Computed values

DFT-r2SCAN predicts that TiCuAs2 [P4/nmm] has a bulk modulus of 115 GPa.

DFT-r2SCAN predicts that sodium cuprate(III) [C2/m, No. 12] has an electron polaron coupling constant α of 1.48, a polaronic binding energy of a conduction electron of 81 meV, an electron polaron effective mass of 1.2 m_0, a Fröhlich polaron coupling constant for holes of 2.45, a binding energy of the hole polaron of 138 meV and a hole polaron effective mass of 5.5 m_0.

DFT-HSE06 gives Br1 La1 O7 Pb6 [Cmcm, No. 63] a theoretical electronic band gap of 2.69 eV.

DFT-r2SCAN predicts that Mg3 Sn2 [R-3c, No. 167] has a real relative permittivity (n² − k²) at 633 nm of 23 and an imaginary part of the dielectric constant at a wavelength of 633 nm of 13.

r2SCAN+U and HSE06 predicts that B2 Ba1 Fe2 O7 [R32, No. 155] has an elastic tensor component C11 of 139 GPa, an elastic tensor component C12 of 63.6 GPa, an elastic tensor component C13 of 65.0 GPa, an elastic tensor component C33 of 105 GPa, an elastic tensor component C44 of 7.1 GPa and an elastic tensor component C14 of 3.0 GPa.

In the lab, unstrained La2O3 (P-3m1) shows a refractive index of 2.03 (at 589 nm). HSE06+BSE gives hexagonal lanthana (+1% uniaxial strain along [1-100]) (remark: doubtful) a binding energy Eb of the lowest-energy direct exciton of 0.490 eV and a refractive index at 589 nm including excitonic effects of 2.208.

DFT-r2SCAN gives Fe1 Ge1 Hf1 [P-62m, No. 189] a formation energy per atom of -0.55 eV per atom.

r2SCAN+rVV10 predicts that Na2La2Hg3 [I4/mmm] has a volume of 27.5 Å³ per atom.

DFT-r2SCAN predicts that B2 ScZn has a scattering efficiency of the strongest Raman line of 0 ×10⁻⁹ per cm per sr and a total Raman efficiency S_tot of 0 ×10⁻⁹ per cm per sr.

DFT-HSE06 gives Br3 Pb1 Tl1 [R3c, No. 161] a theoretical electronic band gap of 3.34 eV.

DFT-r2SCAN gives the (11-23) surface of Cu3 Ta4 [P6/mmm, No. 191] a work function of 4.10 eV.

r2SCAN+rVV10 predicts that Ge1 Mn1 O2 [Cmc21, No. 36] (-2% biaxial strain in the (010) plane) has a unit-cell parameter a of 2.975 Å, a cell parameter along the b axis of 15.07 Å, a c of 4.614 Å, a density of 5.123 g/cm^3, an average nearest-neighbor distance of 1.920 Å and a shortest bond length from Ge to its first coordination sphere of 1.885 Å.

DFT-r2SCAN gives Be2 S3 Zn1 [Fdd2, No. 43] (remark: signs depend on the cell's orientation) an electronic contribution to the Pockels coefficient r13 of 0.71 pm/V, an electronic contribution to the Pockels coefficient r23 of -0.71 pm/V, an electronic contribution to the Pockels coefficient r42 of -0.72 pm/V, an electronic contribution to the Pockels coefficient r51 of 0.72 pm/V and an electronic contribution to the Pockels coefficient r33 of 0.00 pm/V.

DFT-HSE06 predicts that SrSbPO6 [P312] (on the lattice of SrSbAsO6) has a theoretical electronic band gap of 4.65 eV.

r2SCAN+rVV10 with HSE06 band edges gives t-ZrO2 (100)/cubic BaO (100), lattice match 2 a valence band discontinuity ΔEv (positive if higher in ZrO2) of -0.876 eV and a conduction band discontinuity ΔEc (positive if higher in ZrO2) of 1.59 eV.

DFT-r2SCAN predicts that Al3 Co1 Ni2 [P4/mmm, No. 123] has a theoretical electronic band gap of 0.00 eV.